| crystal | space group | case | theory | result |
|---|---|---|---|---|
| ZnPSeS2 | C2/m | - | r2SCAN+rVV10 | bulk modulus B 33 GPa |
| AgPd12Y3 | #123 | - | r²SCAN | Drude plasma frequency 3.64 eV; root-mean-square Fermi velocity 3.55 ×10⁵ m/s; ρ0λ product 17.2 ×10⁻¹⁶ Ω m²; lowest Drude plasma frequency 2.54 eV; largest principal value of ωp 4.08 eV; resistivity–mean free path product along the best axis 14.5 ×10⁻¹⁶ Ω m² |
| AgAl2Ca8 | #71 | - | r²SCAN | formation energy -0.1 eV/atom |
| Cd5HgS5Te | #156 | at a pressure of 4 GPa | MS0 | volume 25 A^3/atom |
| Cd3Se2Te | #43 | - | r2SCAN+rVV10 | hull distance 8 meV per atom; cohesive energy 2.63 eV/atom; crystallographic density Dx 5.69 g/cm3; DFT+SOC formation energy -0.644 eV/atom |
| LaMnSi2 | #63 | - | r²SCAN | calculated bandgap energy 0.0 eV |
| B4CaHfRu6 | #47 | - | r²SCAN | hafnium 5d occupation number per atom 2.7; occupied Hf 5d band center relative to the Fermi level -2.57 eV; ruthenium 4d occupation number per atom 7.3; occupied Ru 4d band center relative to the Fermi level -2.76 eV; boron 2p occupation number per atom 2.4; occupied B 2p band center relative to the Fermi level -3.93 eV |
| La3ThAs4 | Cmmm | - | r²SCAN | calculated bandgap energy 0.0 eV |
| FLiNb2O6Yb | #119 | - | r²SCAN | unscreened Drude ħω_p 1.70 eV; lowest principal unscreened plasma frequency 0.01 eV; energy of the lowest plasmon mode 1.05 eV; interband threshold energy Eib 0.85 eV; transparency bandwidth above the plasmon resonance 3.28 eV; opaque-surface solar absorptance α_sol 86 % |
| La2MgGa6 | P-3m1 | - | r²SCAN | spectral reflectance R(λ) at 450 nm 63 %; spectral reflectance R(λ) at 550 nm 64 %; spectral reflectance R(λ) at 633 nm 63 %; spectral reflectance R(λ) at 650 nm 63 % |
| a-(SiO2)0.53(SrO)0.39(TiO2)0.08 | - | - | a learned potential | dens. 3.327 g/cm3; total atomic number density 66.481 atoms/nm³; mean cation coordination number 5.215 |
| SeTeZn2 | #160 | - | r2SCAN+rVV10 | crystallographic density Dx 5.55 g/cm3; energy relative to competing phases 31 meV per atom; cohesive energy 2.79 eV/atom |